Compound	Space group	Method	Tensile strain at the peak stress [%]	Ideal tensile strength along a cube axis [GPa]
Fe-Be compound FeBe2	Fd-3m	r2SCAN	28	42.7